Simulation summary

crystal; symmetry; method; remark; result
Ba₈AuSb₅ (barium gold antimonide); I4̄, tetragonal; r2SCAN+rVV10; -; "C11 61.4 GPa; C12 13.0 GPa; C13 13.4 GPa; C33 58.1 GPa; C44 13.3 GPa; C66 14.6 GPa"
lithium hexahydroxoplatinate(IV) (Li₂Pt(OH)₆); P3̄, trigonal; r2SCAN+rVV10; -; "C11 108 GPa; C12 33.8 GPa; C13 25.2 GPa; C33 85.0 GPa; C44 28.2 GPa; C14 -0.2 GPa"
ZrNb₂Ge₂ (zirconium niobium germanide); P4/mbm, tetragonal; r2SCAN; -; "C11 318 GPa; C12 95.6 GPa; C13 103 GPa; C33 277 GPa; C44 110 GPa; C66 94.9 GPa"
SbO(SO₄); P1̄, triclinic; r2SCAN; -; "C11 90.8 GPa; C12 39.2 GPa; C13 43.0 GPa; C22 69.5 GPa; C23 48.0 GPa; C33 150 GPa"
SrPdO₃ (strontium palladium oxide); Cmcm, orthorhombic; r2SCAN; -; "C11 312 GPa; C12 90.2 GPa; C13 67.6 GPa; C22 201 GPa; C23 128 GPa; C33 297 GPa"
SrPd₃Si (strontium palladium silicide); P4/nmm, tetragonal; r2SCAN; -; "C11 152 GPa; C12 60.0 GPa; C13 95.4 GPa; C33 168 GPa; C44 46.8 GPa; C66 47.9 GPa"
C₁₈H₂₀N₂O₁₄S₂; P1̄, triclinic; r2SCAN+rVV10; -; "C11 38.2 GPa; C12 14.2 GPa; C13 15.9 GPa; C22 22.6 GPa; C23 15.2 GPa; C33 41.0 GPa"
Mg₂MnWO₆ (magnesium manganese tungsten oxide); R3, rhombohedral; r2SCAN+U; -; "C11 267 GPa; C12 116 GPa; C13 81.8 GPa; C33 243 GPa; C44 58.5 GPa; C14 17.1 GPa"
PbAl₂S₄ (lead aluminum sulfide); Cccm, orthorhombic; r2SCAN; -; "C44 14.3 GPa; C55 20.4 GPa; C66 27.7 GPa"
Y₂RhSb (yttrium rhodium antimonide); P2₁/m, monoclinic; r2SCAN; -; "C11 140 GPa; C12 63.0 GPa; C13 42.6 GPa; C22 135 GPa; C23 82.7 GPa; C33 109 GPa"
Ag5Hg4P8Cl5; C2/m; r2SCAN; -; "C11 91.2 GPa; C12 45.6 GPa; C13 35.1 GPa; C22 84.2 GPa; C23 38.9 GPa; C33 114 GPa"
CoFeP4O12; C2/c; r2SCAN+U; -; C46 1.7 GPa
InP₄N₇; Pmn2₁, orthorhombic; r2SCAN; -; "C44 83.6 GPa; C55 96.6 GPa; C66 95.2 GPa"
W-Mo compound W₂Mo₉; C2/m, monoclinic; r2SCAN; -; "C44 113 GPa; C55 133 GPa; C66 114 GPa; C15 -24.6 GPa; C25 -0.9 GPa; C35 26.1 GPa"
NbRhSi (niobium rhodium silicide); Pnma, orthorhombic; r2SCAN; -; "C44 138 GPa; C55 133 GPa; C66 157 GPa"
Zr2TaTe6; C2/m; r2SCAN+rVV10; -; "C11 39.6 GPa; C12 17.2 GPa; C13 14.9 GPa; C22 85.5 GPa; C23 12.5 GPa; C33 76.3 GPa"
Mn-Fe compound Mn₂Fe₅; P1̄, triclinic; r2SCAN; -; "C44 104 GPa; C55 69.3 GPa; C66 82.0 GPa; C14 11.4 GPa; C15 25.6 GPa; C16 -29.4 GPa"
BaCaSn2; Cmcm; r2SCAN; -; "C11 75.3 GPa; C12 20.7 GPa; C13 25.3 GPa; C22 46.1 GPa; C23 15.7 GPa; C33 82.3 GPa"
La4Pd3Ge; Pmm2; r2SCAN; -; "C44 24.5 GPa; C55 13.7 GPa; C66 27.9 GPa"
AsS₂; C2, monoclinic; r2SCAN+rVV10; -; C46 -4.1 GPa
Ba8Ni2Au; C2/m; r2SCAN; -; "C11 23.0 GPa; C12 11.7 GPa; C13 7.8 GPa; C22 24.8 GPa; C23 12.3 GPa; C33 17.8 GPa"
Nb₄GaSnC₂ (niobium gallium tin carbide); P6̄m2, hexagonal; r2SCAN; -; "C11 290 GPa; C12 95.3 GPa; C13 141 GPa; C33 270 GPa; C44 118 GPa"
AgPtRhO₄ (silver platinum rhodium oxide); Imma, orthorhombic; r2SCAN; -; "C11 211 GPa; C12 126 GPa; C13 147 GPa; C22 243 GPa; C23 151 GPa; C33 202 GPa"
Y₃O₄Cl; Cmcm, orthorhombic; r2SCAN; -; "C44 28.1 GPa; C55 72.3 GPa; C66 5.5 GPa"
SrCr(AsO₄)₂; C2/m, monoclinic; r2SCAN+U; -; "C44 52.6 GPa; C55 48.9 GPa; C66 46.8 GPa; C15 -20.2 GPa; C25 -18.9 GPa; C35 -15.3 GPa"
Nb₂VSe₆ (niobium vanadium selenide); P1̄, triclinic; r2SCAN+rVV10; -; "C11 96.6 GPa; C12 9.4 GPa; C13 12.3 GPa; C22 37.2 GPa; C23 26.8 GPa; C33 57.8 GPa"
Ag₂CuS₂ (silver copper sulfide); Immm, orthorhombic; r2SCAN; elastically unstable; "C44 -3.3 GPa; C55 16.7 GPa; C66 3.6 GPa"
Ca-Ir-In compound Ca₃IrIn; Fmmm, orthorhombic; r2SCAN; -; "C11 81.5 GPa; C12 33.2 GPa; C13 34.0 GPa; C22 72.7 GPa; C23 23.4 GPa; C33 73.3 GPa"
Ca₂Co₂Ir₃B₄ (calcium cobalt iridium boride); Fmmm, orthorhombic; r2SCAN; -; "C11 359 GPa; C12 92.0 GPa; C13 103 GPa; C22 313 GPa; C23 125 GPa; C33 379 GPa"
Ag-Ti-In compound Ag₂TiIn; Fm3̄m, cubic; r2SCAN; -; "C11 106 GPa; C12 102 GPa; C44 70.4 GPa"
CaInN; P4/nmm; r2SCAN; -; "C11 128 GPa; C12 38.3 GPa; C13 47.2 GPa; C33 181 GPa; C44 57.9 GPa; C66 34.8 GPa"
ordered Ta₀.₈Nb₀.₂; I4/m, tetragonal; r2SCAN; -; "C11 276 GPa; C12 157 GPa; C13 160 GPa; C33 270 GPa; C44 62.3 GPa; C66 55.7 GPa"